Formula, Symmetry, Method, Result
Sc2Au4ZnIn, R-3m, DFT (r2SCAN), states at the Fermi level per eV per atom of its element (Sc 3d) 0.91; states at the Fermi level per eV per atom of its element (Au 5d) 0.084; states at the Fermi level per eV per atom of its element (Zn 3d) 0.006; states at the Fermi level per eV per atom of its element (In 5s) 0.032; states at the Fermi level per eV per atom of its element (In 5p) 0.45
monoclinic Ba4Ag2O, P2_1/m, DFT (r2SCAN), states at the Fermi level per eV per atom of its element (Ba 5d) 0.57; states at the Fermi level per eV per atom of its element (Ag 4d) 0.013; states at the Fermi level per eV per atom of its element (O 2p) 0.045
orthorhombic LaPtSi2, Cmcm, DFT (r2SCAN), states at the Fermi level per eV per atom of its element (La 5d) 0.43; states at the Fermi level per eV per atom of its element (La 4f) 0.085; states at the Fermi level per eV per atom of its element (Pt 5d) 0.17; states at the Fermi level per eV per atom of its element (Si 3p) 0.23
hexagonal CaHgGe, P6_3mc, DFT (r2SCAN), states at the Fermi level per eV per atom of its element (Ca 3d) 0.018; states at the Fermi level per eV per atom of its element (Hg 5d) 0.004; states at the Fermi level per eV per atom of its element (Ge 4s) 0.007; states at the Fermi level per eV per atom of its element (Ge 4p) 0.057